{"formula": "Sc6GeSi2S3", "sg": "C2/m", "xc": "r2SCAN", "energy above the ground-state hull [meV per atom]": 74, "E_coh [eV/atom]": 5.31, "DOS at the Fermi level [per eV per atom]": 0.23, "bare Sommerfeld coefficient [mJ/(mol K²)]": 6.6, "density [g/cm3]": 3.55}
{"formula": "sodium iron fluoride (Na2FeF5)", "sg": "C2/c", "xc": "r2SCAN+U", "vibrational entropy S_vib at T = 50 K [J/(mol K)]": 16.8, "vibrational entropy S_vib at T = 100 K [J/(mol K)]": 58.4, "vibrational entropy S_vib at T = 200 K [J/(mol K)]": 140.8, "vibrational entropy S_vib at T = 298 K [J/(mol K)]": 204.8, "vibrational entropy S_vib at T = 600 K [J/(mol K)]": 332.8, "vibrational entropy S_vib at T = 1000 K [J/(mol K)]": 432.0}
{"formula": "Ti2TaC", "sg": "P63/mmc", "case": "at 15 GPa", "xc": "PBEsol+DMFT", "Sommerfeld coefficient γ [mJ/(mol K²)]": 9.108}
{"formula": "V2S3", "sg": "P-1", "xc": "r2SCAN", "energy above the ground-state hull [meV per atom]": 19, "E_coh [eV/atom]": 4.86, "DOS at the Fermi level [per eV per atom]": 0.21, "bare Sommerfeld coefficient [mJ/(mol K²)]": 2.45, "density [g/cm3]": 3.82, "lab value": "V2S3 (phase not stated): density 4.72 g/cm³ (294 K)"}
{"formula": "scandium cobalt boride (ScCo3B2)", "sg": "P6/mmm", "xc": "r2SCAN", "energy above the ground-state hull [meV per atom]": 7, "E_coh [eV/atom]": 5.56, "DOS at the Fermi level [per eV per atom]": 0.33, "bare Sommerfeld coefficient [mJ/(mol K²)]": 4.62, "density [g/cm3]": 6.67}
{"formula": "doubly substituted Au9In4 (Au → Cu at 14 of 36 Au sites, In → Zn at 6 of 16 In sites)", "xc": "r2SCAN", "volume change on formation from the elements [%]": -4.93, "formation energy [eV/atom]": -0.150, "energy relative to competing phases [eV/atom]": 0.016}
{"formula": "Ba3AsP2", "sg": "P-62m", "xc": "a learned potential, harmonic, on a structure that the potential relaxed and DFT didn't", "first phononic band gap edge ratio from a machine-learned interatomic potential (upper/lower, 1 when there is no gap)": 1.04, "vibrational zero-point energy calculated with a machine learning force field [meV per atom]": 25.5, "harmonic lattice entropy at 298 K from ML force field phonons [J/(mol K)]": 238.2}
{"formula": "barium indium silicide (Ba2InSi)", "sg": "Amm2", "xc": "r2SCAN", "energy above the ground-state hull [meV per atom]": 59, "E_coh [eV/atom]": 3.28, "DOS at the Fermi level [per eV per atom]": 0.52, "bare Sommerfeld coefficient [mJ/(mol K²)]": 4.92, "density [g/cm3]": 4.70}
{"formula": "ZrAgIn2", "sg": "P4/mmm", "xc": "r2SCAN, quasi-harmonic to first order, at constant pressure, with the electrons' part, if any", "r2SCAN isobaric heat capacity at 300 K [J/(mol K)]": 100.4}
{"formula": "Sc2Hf2Zr", "sg": "R-3m", "xc": "r2SCAN", "energy above the ground-state hull [meV per atom]": 96, "E_coh [eV/atom]": 5.21, "DOS at the Fermi level [per eV per atom]": 1.26, "bare Sommerfeld coefficient [mJ/(mol K²)]": 14.90, "density [g/cm3]": 7.63, "E_form (SOC) [eV/atom]": 0.082}
{"formula": "Ca-Ni-Rh compound Ca2NiRh", "sg": "Immm", "xc": "PBEsol+DMFT", "Sommerfeld coefficient γ [mJ/(mol K²)]": 5.152}
{"formula": "Rb8OF6", "sg": "Fm-3m", "xc": "a learned potential, quasi-harmonic to first order, at constant pressure, on a structure that the potential relaxed and DFT didn't", "constant-pressure heat capacity at 300 K from a machine-learning potential [J/(mol K)]": 372}
{"formula": "amorphous Fe76Si13B9Nb2", "xc": "r2SCAN", "remark": "a learned potential made the glass", "vibrational entropy at 300 K [k_B per atom]": 3.18, "energy of zero-point motion [meV per atom]": 44.3}
{"formula": "Nb-V-Mo compound Nb3VMo8", "sg": "Immm", "xc": "r2SCAN", "energy above the ground-state hull [meV per atom]": 11, "E_coh [eV/atom]": 5.86, "DOS at the Fermi level [per eV per atom]": 0.47, "bare Sommerfeld coefficient [mJ/(mol K²)]": 13.3, "density [g/cm3]": 9.51}
{"formula": "tripotassium phosphide (K3P)", "sg": "P6_3/mmc", "xc": "PBEsol", "lowest zone-center optical phonon frequency (negative if imaginary) [cm⁻¹]": 60.04, "average linear CTE at 300 K [10⁻⁶/K]": 35.57, "CTE ∥ c at 300 K [10⁻⁶/K]": 32.92, "macroscopic Grüneisen parameter at 300 K": 1.397, "heat capacity at 300 K under constant pressure [J/(mol K)]": 101.64, "third-law entropy at 298.15 K [J/(mol K)]": 182.52}
{"formula": "Ba-Pd-Ga compound BaPdGa", "sg": "Pbcm", "xc": "r2SCAN", "energy above the ground-state hull [meV per atom]": 83, "E_coh [eV/atom]": 3.61, "DOS at the Fermi level [per eV per atom]": 0.39, "bare Sommerfeld coefficient [mJ/(mol K²)]": 2.79, "density [g/cm3]": 7.00}